- Tl3Pb4 [I4/mmm, no. 139]: DFT (r2SCAN) shortest Pb–Pb bond length 3.41 Å, distance between the nearest thallium and lead atoms 3.49 Å